Calculated properties

Mg-Ni-Cu compound Mg₄NiCu₃ (P4/mmm, no. 123) | r2SCAN | energy above the convex hull 60 meV/atom | atomization energy per atom 2.96 eV atom⁻¹ | total DOS at the Fermi energy 0.34 per eV per atom | γ_band 6.40 mJ/(mol K²) | mass per unit volume 4.86 g/cm³
Ni₅ZnSb (nickel zinc antimonide) (P4/mmm, no. 123) | r2SCAN | energy above the convex hull 69 meV/atom | atomization energy per atom 3.97 eV atom⁻¹ | total DOS at the Fermi energy 0.62 per eV per atom | γ_band 10.22 mJ/(mol K²) | mass per unit volume 8.84 g/cm³ | formation energy per atom including spin-orbit coupling -0.075 eV atom⁻¹